[SOGGA11] orthorhombic CeCoGe3 (No. 42): unit cell volume (Z = 4) = 369.2 Å³